Computed values

Fe3Ge [Pm-3m] | r2SCAN meta-GGA | vibrational free energy at 50 K: 37 meV/atom | vibrational free energy at 100 K: 35 meV/atom | vibrational free energy at 200 K: 21 meV/atom | vibrational free energy at 298 K: -3 meV/atom | vibrational free energy at 600 K: -120 meV/atom | vibrational free energy at 1000 K: -334 meV/atom
Rb3Sr2UO6 [C2/m] | r2SCAN+U | vibrational free energy at 50 K: 41 meV/atom | vibrational free energy at 100 K: 38 meV/atom | vibrational free energy at 200 K: 21 meV/atom | vibrational free energy at 298 K: -5 meV/atom | vibrational free energy at 600 K: -126 meV/atom | vibrational free energy at 1000 K: -345 meV/atom
α-Ta5Si3 | r2SCAN meta-GGA | vibrational free energy at 50 K: 43 meV/atom | vibrational free energy at 100 K: 40 meV/atom | vibrational free energy at 200 K: 26 meV/atom | vibrational free energy at 298 K: 1 meV/atom | vibrational free energy at 600 K: -113 meV/atom | vibrational free energy at 1000 K: -324 meV/atom
KGaPH [P3m1] | r2SCAN meta-GGA | vibrational free energy at 50 K: 74 meV/atom | vibrational free energy at 100 K: 71 meV/atom | vibrational free energy at 200 K: 56 meV/atom | vibrational free energy at 298 K: 33 meV/atom | vibrational free energy at 600 K: -72 meV/atom | vibrational free energy at 1000 K: -264 meV/atom
LaYCu2O2S2 [P4mm] | r2SCAN meta-GGA | vibrational free energy at 50 K: 40 meV/atom | vibrational free energy at 100 K: 37 meV/atom | vibrational free energy at 200 K: 19 meV/atom | vibrational free energy at 298 K: -8 meV/atom | vibrational free energy at 600 K: -132 meV/atom | vibrational free energy at 1000 K: -355 meV/atom
ordered MoTe1.5Se0.5 [P-6m2] | r2SCAN+rVV10 | vibrational free energy at 50 K: 31 meV/atom | vibrational free energy at 100 K: 27 meV/atom | vibrational free energy at 200 K: 8 meV/atom | vibrational free energy at 298 K: -22 meV/atom | vibrational free energy at 600 K: -156 meV/atom | vibrational free energy at 1000 K: -394 meV/atom
ZnIn2O4 [Pnma] | r2SCAN meta-GGA | vibrational free energy at 50 K: 59 meV/atom | vibrational free energy at 100 K: 57 meV/atom | vibrational free energy at 200 K: 46 meV/atom | vibrational free energy at 298 K: 27 meV/atom | vibrational free energy at 600 K: -68 meV/atom | vibrational free energy at 1000 K: -251 meV/atom
BiSbO3 [Pnnm] | r2SCAN+rVV10 | vibrational free energy at 50 K: 53 meV/atom | vibrational free energy at 100 K: 49 meV/atom | vibrational free energy at 200 K: 33 meV/atom | vibrational free energy at 298 K: 8 meV/atom | vibrational free energy at 600 K: -105 meV/atom | vibrational free energy at 1000 K: -312 meV/atom
Ba2Ag2NpS5 [C2/m] | r2SCAN+rVV10 | vibrational free energy at 50 K: 28 meV/atom | vibrational free energy at 100 K: 22 meV/atom | vibrational free energy at 200 K: -1 meV/atom | vibrational free energy at 298 K: -35 meV/atom | vibrational free energy at 600 K: -181 meV/atom | vibrational free energy at 1000 K: -436 meV/atom
Lu2Cu(SO4)2(TeO3)2 [P-1] | r2SCAN meta-GGA | vibrational free energy at 50 K: 79 meV/atom | vibrational free energy at 100 K: 76 meV/atom | vibrational free energy at 200 K: 66 meV/atom | vibrational free energy at 298 K: 48 meV/atom | vibrational free energy at 600 K: -41 meV/atom | vibrational free energy at 1000 K: -211 meV/atom
Mg3Ga2Se6 [R3] | r2SCAN+rVV10 | vibrational free energy at 50 K: 32 meV/atom | vibrational free energy at 100 K: 28 meV/atom | vibrational free energy at 200 K: 8 meV/atom | vibrational free energy at 298 K: -23 meV/atom | vibrational free energy at 600 K: -160 meV/atom | vibrational free energy at 1000 K: -400 meV/atom
ordered Bi2Te1.5Se1.5 [R3m] | r2SCAN+rVV10 | vibrational free energy at 50 K: 15 meV/atom | vibrational free energy at 100 K: 7 meV/atom | vibrational free energy at 200 K: -25 meV/atom | vibrational free energy at 298 K: -69 meV/atom | vibrational free energy at 600 K: -249 meV/atom | vibrational free energy at 1000 K: -548 meV/atom
AgCuGa2Se4 [I-4] | r2SCAN meta-GGA | vibrational free energy at 50 K: 26 meV/atom | vibrational free energy at 100 K: 20 meV/atom | vibrational free energy at 200 K: -3 meV/atom | vibrational free energy at 298 K: -38 meV/atom | vibrational free energy at 600 K: -188 meV/atom | vibrational free energy at 1000 K: -446 meV/atom
CrSiF6 [P-1] | r2SCAN+U | vibrational free energy at 50 K: 68 meV/atom | vibrational free energy at 100 K: 66 meV/atom | vibrational free energy at 200 K: 57 meV/atom | vibrational free energy at 298 K: 40 meV/atom | vibrational free energy at 600 K: -47 meV/atom | vibrational free energy at 1000 K: -218 meV/atom
BeGaAlSe4 [I-4] | r2SCAN meta-GGA | vibrational free energy at 50 K: 41 meV/atom | vibrational free energy at 100 K: 38 meV/atom | vibrational free energy at 200 K: 21 meV/atom | vibrational free energy at 298 K: -5 meV/atom | vibrational free energy at 600 K: -126 meV/atom | vibrational free energy at 1000 K: -345 meV/atom
KBe2B3O7 [C2/c] | r2SCAN meta-GGA | vibrational free energy at 50 K: 116 meV/atom | vibrational free energy at 100 K: 115 meV/atom | vibrational free energy at 200 K: 109 meV/atom | vibrational free energy at 298 K: 98 meV/atom | vibrational free energy at 600 K: 38 meV/atom | vibrational free energy at 1000 K: -90 meV/atom
SrAlSi [P-6m2] | r2SCAN meta-GGA | vibrational free energy at 50 K: 37 meV/atom | vibrational free energy at 100 K: 33 meV/atom | vibrational free energy at 200 K: 15 meV/atom | vibrational free energy at 298 K: -12 meV/atom | vibrational free energy at 600 K: -139 meV/atom | vibrational free energy at 1000 K: -366 meV/atom
MnFeTi(PO4)3 [R3c] | r2SCAN+U | vibrational free energy at 50 K: 90 meV/atom | vibrational free energy at 100 K: 89 meV/atom | vibrational free energy at 200 K: 82 meV/atom | vibrational free energy at 298 K: 68 meV/atom | vibrational free energy at 600 K: -6 meV/atom | vibrational free energy at 1000 K: -154 meV/atom
Cu6TaVS8 [P-4m2] | r2SCAN meta-GGA | vibrational free energy at 50 K: 40 meV/atom | vibrational free energy at 100 K: 37 meV/atom | vibrational free energy at 200 K: 21 meV/atom | vibrational free energy at 298 K: -5 meV/atom | vibrational free energy at 600 K: -125 meV/atom | vibrational free energy at 1000 K: -342 meV/atom
alpha-GeSe | r2SCAN+rVV10 | vibrational free energy at 50 K: 24 meV/atom | vibrational free energy at 100 K: 18 meV/atom | vibrational free energy at 200 K: -7 meV/atom | vibrational free energy at 298 K: -43 meV/atom | vibrational free energy at 600 K: -197 meV/atom | vibrational free energy at 1000 K: -462 meV/atom
Ba2La4CuPtO10 [Cmmm] | r2SCAN meta-GGA | vibrational free energy at 50 K: 47 meV/atom | vibrational free energy at 100 K: 44 meV/atom | vibrational free energy at 200 K: 29 meV/atom | vibrational free energy at 298 K: 5 meV/atom | vibrational free energy at 600 K: -109 meV/atom | vibrational free energy at 1000 K: -318 meV/atom
ZnMn3O7·3H2O [R-3] | r2SCAN+U+rVV10 | vibrational free energy at 50 K: 148 meV/atom | vibrational free energy at 100 K: 147 meV/atom | vibrational free energy at 200 K: 142 meV/atom | vibrational free energy at 298 K: 131 meV/atom | vibrational free energy at 600 K: 70 meV/atom | vibrational free energy at 1000 K: -58 meV/atom
Ta2VO6 [P42/mnm] | r2SCAN+U | vibrational free energy at 50 K: 68 meV/atom | vibrational free energy at 100 K: 67 meV/atom | vibrational free energy at 200 K: 58 meV/atom | vibrational free energy at 298 K: 42 meV/atom | vibrational free energy at 600 K: -42 meV/atom | vibrational free energy at 1000 K: -209 meV/atom
NpPS4 [I41/acd] | r2SCAN meta-GGA | vibrational free energy at 50 K: 45 meV/atom | vibrational free energy at 100 K: 41 meV/atom | vibrational free energy at 200 K: 24 meV/atom | vibrational free energy at 298 K: -2 meV/atom | vibrational free energy at 600 K: -122 meV/atom | vibrational free energy at 1000 K: -339 meV/atom